Simulation summary

Crystal; Symmetry; Theory; Result; observed
hexagonal Dy-Zn-Ga compound DyZnGa; P6₃/mmc, hexagonal; r2SCAN; "modulus of elasticity in shear 63 GPa; elastic modulus (E) 151 GPa"; -
tetragonal GaTi₄Ge₃Sb₃Te; P4̄m2, tetragonal; r2SCAN; "modulus of elasticity in shear 51 GPa; elastic modulus (E) 120 GPa"; -
tetragonal La-Y-Sc compound LaY₆Sc; P4/mmm, tetragonal; r2SCAN; "modulus of elasticity in shear 22.9 GPa; elastic modulus (E) 56.9 GPa; Poisson's ratio (μ) 0.24; calculated density 4.50 g/cm³; modulus of hydrostatic compression 36.8 GPa; universal anisotropy index A^U 1.7"; -
orthorhombic Mn₂YGeC; Cmcm, orthorhombic; r2SCAN; "modulus of elasticity in shear 70 GPa; elastic modulus (E) 169 GPa"; -
tetragonal calcium palladium gold arsenide Ca₂Pd₃AuAs₄; P4̄m2, tetragonal; r2SCAN; "modulus of elasticity in shear 21.2 GPa; elastic modulus (E) 59.4 GPa; Poisson's ratio (μ) 0.40; calculated density 7.60 g/cm³; modulus of hydrostatic compression 96.7 GPa; universal anisotropy index A^U 0.19"; -
rhombohedral Sc-Mg-Ir-Ga compound Sc₄MgIr₂Ga; R3̄m, rhombohedral; r2SCAN; "modulus of elasticity in shear 44.1 GPa; elastic modulus (E) 118 GPa; Poisson's ratio (μ) 0.33; calculated density 7.58 g/cm³; modulus of hydrostatic compression 118 GPa; universal anisotropy index A^U 0.19"; -
Mg4CdS5; P3m1; r2SCAN; "modulus of elasticity in shear 19.9 GPa; elastic modulus (E) 53.7 GPa; Poisson's ratio (μ) 0.35; calculated density 2.65 g/cm³; modulus of hydrostatic compression 59.7 GPa; universal anisotropy index A^U 0.05"; -
hexagonal thallium molybdenum telluride TlMo₃Te₃; P6₃/m, hexagonal; r2SCAN+rVV10; "modulus of elasticity in shear 25.1 GPa; elastic modulus (E) 63.2 GPa; Poisson's ratio (μ) 0.26; calculated density 8.04 g/cm³; modulus of hydrostatic compression 36.4 GPa; universal anisotropy index A^U 2.1"; -
cubic ordered W₀.₇₅Mo₀.₂₅; Fm3̄m, cubic; r2SCAN; "modulus of elasticity in shear 149 GPa; elastic modulus (E) 386 GPa"; -
tetragonal calcium nickel platinum silicide Ca₂NiPt₃Si₄; P4̄m2, tetragonal; r2SCAN; "modulus of elasticity in shear 44.9 GPa; elastic modulus (E) 121 GPa; Poisson's ratio (μ) 0.35; calculated density 8.23 g/cm³; modulus of hydrostatic compression 133 GPa; universal anisotropy index A^U 0.74"; -
Sr11Ru10O33; P-1; r2SCAN; "modulus of elasticity in shear 81.1 GPa; elastic modulus (E) 208 GPa; Poisson's ratio (μ) 0.28; calculated density 6.19 g/cm³; modulus of hydrostatic compression 161 GPa; universal anisotropy index A^U 0.17"; -
MnHfTiO6; P42nm; r2SCAN+U; "modulus of elasticity in shear 116 GPa; elastic modulus (E) 297 GPa; Poisson's ratio (μ) 0.29; calculated density 6.48 g/cm³; modulus of hydrostatic compression 228 GPa; universal anisotropy index A^U 1.5"; -
tetragonal Tm-Fe-Al compound TmFe₄Al₈; I4/mmm, tetragonal; r2SCAN; "modulus of elasticity in shear 90.5 GPa; elastic modulus (E) 217 GPa; Poisson's ratio (μ) 0.20; calculated density 5.38 g/cm³; modulus of hydrostatic compression 121 GPa; universal anisotropy index A^U 0.28"; -
monoclinic C₆H₅O₄N₃; P2₁/c, monoclinic; r2SCAN+rVV10; "modulus of elasticity in shear 8 GPa; elastic modulus (E) 21 GPa"; -
orthorhombic copper fluoride Cu₂F₃; Imm2, orthorhombic; r2SCAN; "modulus of elasticity in shear 13.2 GPa; elastic modulus (E) 35.4 GPa; Poisson's ratio (μ) 0.35; calculated density 4.95 g/cm³; modulus of hydrostatic compression 37.3 GPa; universal anisotropy index A^U 2.8"; -
monoclinic potassium praseodymium palladium oxide KPrPdO₃; C2/m, monoclinic; r2SCAN; "modulus of elasticity in shear 45.6 GPa; elastic modulus (E) 115 GPa; Poisson's ratio (μ) 0.26; calculated density 5.85 g/cm³; modulus of hydrostatic compression 69.6 GPa; universal anisotropy index A^U 1.8"; -
K4SnO4; P-1; r2SCAN; "modulus of elasticity in shear 15.6 GPa; elastic modulus (E) 41.3 GPa; Poisson's ratio (μ) 0.32; calculated density 3.13 g/cm³; modulus of hydrostatic compression 37.8 GPa; universal anisotropy index A^U 0.57"; density = 3.12 g/cm³
tetragonal ordered Ta₀.₅Nb₀.₅Al₃; P4/mmm, tetragonal; r2SCAN; "modulus of elasticity in shear 115 GPa; elastic modulus (E) 271 GPa"; -
tetragonal sodium nickel hydride Na₂NiH₅; P4/mmm, tetragonal; r2SCAN; "modulus of elasticity in shear 21 GPa; elastic modulus (E) 51 GPa"; -
rhombohedral ordered Mg₁.₅Zn₃.₅Cu; R3̄m, rhombohedral; r2SCAN; "modulus of elasticity in shear 53.8 GPa; elastic modulus (E) 134 GPa; Poisson's ratio (μ) 0.24; calculated density 5.93 g/cm³; modulus of hydrostatic compression 85.5 GPa; universal anisotropy index A^U 0.11"; -
tetragonal Ba₄KSb₃O; I4/mcm, tetragonal; r2SCAN+rVV10; "modulus of elasticity in shear 19.2 GPa; elastic modulus (E) 47.3 GPa; Poisson's ratio (μ) 0.23; calculated density 4.98 g/cm³; modulus of hydrostatic compression 29.3 GPa; universal anisotropy index A^U 0.07"; -
MnNi2Zn; Fm-3m; r2SCAN; "modulus of elasticity in shear 79.1 GPa; elastic modulus (E) 204 GPa; Poisson's ratio (μ) 0.29; calculated density 8.30 g/cm³; modulus of hydrostatic compression 163 GPa; universal anisotropy index A^U 2.1"; -
tetragonal Mg-Pt-Al compound MgPt₆Al; P4/mmm, tetragonal; r2SCAN; "modulus of elasticity in shear 91.5 GPa; elastic modulus (E) 242 GPa; Poisson's ratio (μ) 0.32; calculated density 17 g/cm³; modulus of hydrostatic compression 226 GPa; universal anisotropy index A^U 0.50"; -
Sc3Ni4Ge4; Immm; r2SCAN; "modulus of elasticity in shear 85.7 GPa; elastic modulus (E) 213 GPa; Poisson's ratio (μ) 0.25; calculated density 6.68 g/cm³; modulus of hydrostatic compression 140 GPa; universal anisotropy index A^U 0.05"; -